DFT results

r2SCAN predicts that NiP2 (space group Pa-3) (on the lattice of PtP2) has a bulk modulus of 66 GPa.
r2SCAN+D4 gives ScAsTe (space group Pnma) a bulk modulus of 76 GPa.
r2SCAN predicts that K2Cd(SeO3)2 (space group R-3m) has a bulk modulus of 51 GPa.
r2SCAN predicts that the yttrium copper oxide YCu2O4 (space group C2/c) has a bulk modulus of 175 GPa.
PET-OMat-S (machine-learned potential) gives intermetallic TaV4W (space group F-43m) a bulk modulus of 211 GPa.
r2SCAN predicts that the rubidium potassium platinum oxide RbK2PtO2 (space group Pnnm) has a bulk modulus of 26 GPa.
PBEsol gives the chromium tantalum zirconium boride CrTa4ZrB6 (space group P2/m) a bulk modulus of 244 GPa.
PET-OMat-S (machine-learned potential) gives intermetallic Ti2InAl (space group P4/mmm) a bulk modulus of 100 GPa.
SevenNet-l3i5 (machine-learned potential) predicts that Ba2CdO3 (space group I4/mmm) has a bulk modulus of 49 GPa.
r2SCAN+rVV10 gives the strontium bismuth iodide Sr2BiI (space group R-3m) a bulk modulus of 24 GPa.
r2SCAN+U+rVV10 gives the potassium manganese bromide KMnBr3 (space group Pnma) a bulk modulus of 25 GPa.
r2SCAN+rVV10 predicts that Sb8Se3S9 (space group P-1) has a bulk modulus of 29 GPa.
PBEsol gives intermetallic Sc2Rh4ZnSn (space group R-3m) a bulk modulus of 176 GPa.
optPBE-vdW gives the thallium uranium fluoride TlUF6 (space group R-3) a bulk modulus of 19 GPa.
PET-OMat-S (machine-learned potential) predicts that intermetallic Ca2InNi2 (space group Immm) has a bulk modulus of 58 GPa.
r2SCAN gives the calcium palladium silicide CaPd5Si2 (space group Immm) a bulk modulus of 128 GPa.
r2SCAN predicts that WAlO4 (space group C2/m) has a bulk modulus of 268 GPa.
r2SCAN gives Cu12SnVAs2S16 (space group I-42m) a bulk modulus of 83 GPa.
PET-OMat-S (machine-learned potential) predicts that In4NP3 (space group P3m1) has a bulk modulus of 65 GPa.
r2SCAN+D3(BJ) predicts that HfPbSe3Te (space group P3m1) has a bulk modulus of 30 GPa.
r2SCAN predicts that the indium gallium nitride In6Ga2N (space group Fm-3m) (on the lattice of Sc6Ga2N) has a bulk modulus of 113 GPa.
r2SCAN gives the strontium ruthenium rhodium boride Sr2Ru2Rh3B4 (space group Fmmm) a bulk modulus of 152 GPa.
r2SCAN gives intermetallic MnIr5 (space group Amm2) a bulk modulus of 314 GPa.
r2SCAN+rVV10 gives KTlGeSe2S (space group C2/m) a bulk modulus of 20 GPa.
r2SCAN+rVV10 gives CrO3 (chromium trioxide) (space group P21/c) a bulk modulus of 12 GPa.
r2SCAN gives tetragonal TaRu a bulk modulus of 270 GPa.
r2SCAN+U predicts that SrCoAs2O7 (space group P21/c) has a bulk modulus of 61 GPa.
r2SCAN gives Be2Ga3BO8 (space group R3) a bulk modulus of 173 GPa.
r2SCAN gives four-layer hexagonal barium ruthenate (no spin) a bulk modulus of 137 GPa.
PBEsol predicts that HT-TiPtGe (space group Pnma) has a bulk modulus of 190 GPa.
r2SCAN+U gives CrO(PO4) (space group Pnma) a bulk modulus of 40 GPa.
r2SCAN gives the zirconium titanium germanide ZrTi3Ge2 (space group I4mm) a bulk modulus of 130 GPa.